Calculations on TaTiSn2C4 (P3m1) with optB86b-vdW (remark: doubtful: it includes the strain energy of another functional's geometry) yield a formation enthalpy of 0.39 eV per atom.
Calculations on tetragonal calcium gallium telluride (CaGa₂Te₄) (No. 111) with BLYP (remark: doubtful: it includes the strain energy of another functional's geometry) yield a formation enthalpy of -0.66 eV per atom.
Calculations on monoclinic C₆H₂₂N₂O₆P₂ (No. 14) with r²SCAN+rVV10 yield a formation enthalpy of -0.68 eV per atom.
With r2SCAN, we obtain for tetragonal ordered Ta₂.₅Nb₀.₅Pt (No. 115) a formation enthalpy of -0.46 eV per atom.
With r2SCAN, we obtain for LaRhPtAl2 (P4/nmm) a formation enthalpy of -1.12 eV per atom.
Calculations on orthorhombic intermetallic RhPt₂Zn (No. 65) with r2SCAN yield a formation enthalpy of -0.34 eV per atom.
Calculations on tetragonal calcium beryllium chloride (CaBeCl₄) (No. 141) with r2SCAN yield a formation enthalpy of -2.17 eV per atom.
Calculations on Fe4O3F5 (Cmcm) with r²SCAN+U yield a formation enthalpy of -2.19 eV per atom.
Calculations on rhombohedral Zn₈Mg₂₄Te₃₁S (No. 160) with HSEsol yield a formation enthalpy of -0.91 eV per atom.
With r2SCAN, we obtain for orthorhombic tungsten molybdenum manganese boride (WMo₂MnB₄) (No. 38) a formation enthalpy of -0.46 eV per atom.
Calculations on orthorhombic hafnium zirconium nitride (Hf₂ZrN) (No. 71) with LDA (remark: doubtful: it includes the strain energy of another functional's geometry) yield a formation enthalpy of -1.19 eV per atom.
With PBEsol, we obtain for In5AlAs3Sb3 (P3m1) a formation enthalpy of -0.13 eV per atom.
Calculations on cubic lithium zinc phosphide (No. 216) with PBE+D3 yield a formation enthalpy of -0.60 eV per atom.
With r2SCAN, we obtain for monoclinic scandium oxide (Sc₆O₅) (No. 12) a formation enthalpy of -2.85 eV per atom.
Calculations on orthorhombic intermetallic Gd₂YNi₃Al₃ (No. 38) with r2SCAN yield a formation enthalpy of -0.56 eV per atom.
Calculations on MnBe3 (P4/mmm) with r2SCAN yield a formation enthalpy of -0.11 eV per atom.
Calculations on tetragonal niobium vanadium oxide (NbVO₅) (No. 85) with r²SCAN+U+rVV10 yield a formation enthalpy of -2.64 eV per atom.
With r2SCAN, we obtain for tetragonal PtCs₂I₄Cl₂ (No. 136) a formation enthalpy of -1.14 eV per atom.
With PBEsol, we obtain for orthorhombic intermetallic FeGa₂ (No. 70) a formation enthalpy of -0.17 eV per atom.
With r²SCAN+rVV10, we obtain for triclinic Ge₃MoSe₆ (No. 2) a formation enthalpy of -0.39 eV per atom.
Calculations on orthorhombic Hg₂AgBSe₂S₂ (No. 31) with SevenNet-l3i5 (machine-learned potential) yield a formation enthalpy of -0.18 eV per atom.
With r²SCAN+rVV10, we obtain for monoclinic C₅H₇ClN₂O₃S (No. 14) a formation enthalpy of -0.44 eV per atom.
With mBEEF, we obtain for rhombohedral lead chromium fluoride (PbCrF₆) (No. 166) a formation enthalpy of -2.60 eV per atom.
With r2SCAN, we obtain for tetragonal intermetallic BaMg₂Zn₂ (No. 139) a formation enthalpy of -0.15 eV per atom.